Formula, Space group, Method, Remark, Result
Sb₂SeS₂, "Pnma, No. 62", r²SCAN + spin-orbit coupling, "The undoped crystal's own electrons and holes change the coefficient by 10 μV/K or more up to 10¹⁸ per cm³ at 600 K and up to 10¹⁹ at 900 K, and the second set's often at heavier doping and lower temperature too. Those values, of which some even have their sign reversed, hang on the gap, and on giving electrons and holes the same relaxation time. r2SCAN usually makes a gap too narrow. HSE06 gives these bands a gap of 0.73 eV", "Seebeck coefficient Sa of the undoped material at 300 K 514 μV/K; Seebeck coefficient Sa of the undoped material at 600 K 308 μV/K; Seebeck coefficient Sa of the undoped material at 900 K 200 μV/K; thermopower S (undoped, b direction, 300 K) -11 μV/K; thermopower S (undoped, b direction, 600 K) -93 μV/K; thermopower S (undoped, b direction, 900 K) -117 μV/K"
InMo₃Se₃, "P6₃/m, No. 176", r²SCAN + spin-orbit coupling, "The undoped crystal's own electrons and holes change the coefficient by 10 μV/K or more up to 10²⁰ per cm³ at 300 K, up to 10²⁰ at 600 K and up to 10²⁰ at 900 K, and the second set's often at heavier doping and lower temperature too. Those values, of which some even have their sign reversed, hang on the overlap, and on giving electrons and holes the same relaxation time. r2SCAN can close a real gap. HSE06 gives these bands no gap", Seebeck coefficient Sa of the undoped material at 600 K -51 μV/K; Seebeck coefficient Sa of the undoped material at 900 K -141 μV/K; Seebeck coefficient Sc of the undoped material at 300 K 11 μV/K; Seebeck coefficient Sc of the undoped material at 600 K 1 μV/K; Seebeck coefficient Sc of the undoped material at 900 K -3 μV/K
CoAuS₂, "R-3m, No. 166", r²SCAN + spin-orbit coupling, "The undoped crystal's own electrons and holes change the coefficient by 10 μV/K or more up to 10¹⁹ per cm³ at 600 K and up to 10²⁰ at 900 K, and the second set's often at heavier doping and lower temperature too. Those values, of which some even have their sign reversed, hang on the gap, and on giving electrons and holes the same relaxation time. r2SCAN usually makes a gap too narrow. HSE06 gives these bands a gap of 1.19 eV", Seebeck coefficient Sa of the undoped material at 300 K -408 μV/K; Seebeck coefficient Sa of the undoped material at 600 K -269 μV/K; Seebeck coefficient Sa of the undoped material at 900 K -213 μV/K; Seebeck coefficient Sc of the undoped material at 300 K -200 μV/K; Seebeck coefficient Sc of the undoped material at 600 K -157 μV/K; Seebeck coefficient Sc of the undoped material at 900 K -135 μV/K
Cu2ZnSnS4, I-42m, HSE06 + spin-orbit coupling, -, Seebeck coefficient Sa of the undoped material at 600 K -556 μV/K; Seebeck coefficient Sa of the undoped material at 900 K -338 μV/K; Seebeck coefficient Sc of the undoped material at 600 K -565 μV/K; Seebeck coefficient Sc of the undoped material at 900 K -328 μV/K
Ge₂S₃, "Pnma, No. 62", r²SCAN + spin-orbit coupling, "The undoped crystal's own electrons and holes change the coefficient by 10 μV/K or more up to 10¹⁹ per cm³ at 600 K and up to 10¹⁹ at 900 K, and the second set's often at heavier doping and lower temperature too. Those values, of which some even have their sign reversed, hang on the gap, and on giving electrons and holes the same relaxation time. r2SCAN usually makes a gap too narrow. HSE06 gives these bands a gap of 0.99 eV", Seebeck coefficient Sc of the undoped material at 300 K -177 μV/K; Seebeck coefficient Sc of the undoped material at 600 K -170 μV/K; Seebeck coefficient Sc of the undoped material at 900 K -161 μV/K
Sr₂SnSe₃, "Immm, No. 71", HSE06 + spin-orbit coupling, -, "Seebeck coefficient Sa of the undoped material at 900 K -533 μV/K; thermopower S (undoped, b direction, 900 K) -339 μV/K; Seebeck coefficient Sc of the undoped material at 900 K 271 μV/K"
ordered SbTe₀.₅S₂.₅, "Cmcm, No. 63", r²SCAN + spin-orbit coupling, "The undoped crystal's own electrons and holes change the coefficient by 10 μV/K or more up to 10¹⁹ per cm³ at 600 K and up to 10²⁰ at 900 K, and the second set's often at heavier doping and lower temperature too. Those values, of which some even have their sign reversed, hang on the gap, and on giving electrons and holes the same relaxation time. r2SCAN usually makes a gap too narrow", Seebeck coefficient Sc of the undoped material at 300 K -444 μV/K; Seebeck coefficient Sc of the undoped material at 600 K -193 μV/K; Seebeck coefficient Sc of the undoped material at 900 K -68 μV/K
trigonal GST, -, HSE06 + spin-orbit coupling, -, thermoelectric power of the undoped crystal at 300 K 127 μV/K
SrAl₂Ge₂, "P-3m1, No. 164", HSE06 + spin-orbit coupling, -, thermoelectric power of the undoped crystal at 300 K -75 μV/K; thermoelectric power of the undoped crystal at 600 K -82 μV/K; thermoelectric power of the undoped crystal at 900 K -85 μV/K
Ni2In-type calcium hydride, -, r²SCAN + spin-orbit coupling, -, Seebeck coefficient Sa of the undoped material at 600 K 489 μV/K; Seebeck coefficient Sa of the undoped material at 900 K 326 μV/K; Seebeck coefficient Sc of the undoped material at 600 K -794 μV/K; Seebeck coefficient Sc of the undoped material at 900 K -568 μV/K
HfPtSi, Pnma, HSE06 + spin-orbit coupling, -, thermoelectric power of the undoped crystal at 300 K -10 μV/K; thermoelectric power of the undoped crystal at 600 K -13 μV/K; thermoelectric power of the undoped crystal at 900 K -19 μV/K
AuAlTe₂, "Pccm, No. 49", r²SCAN + spin-orbit coupling, -, "Seebeck coefficient Sa of the undoped material at 600 K -5 μV/K; Seebeck coefficient Sa of the undoped material at 900 K -64 μV/K; thermopower S (undoped, b direction, 600 K) -587 μV/K; thermopower S (undoped, b direction, 900 K) -413 μV/K; Seebeck coefficient Sc of the undoped material at 600 K -53 μV/K; Seebeck coefficient Sc of the undoped material at 900 K 17 μV/K"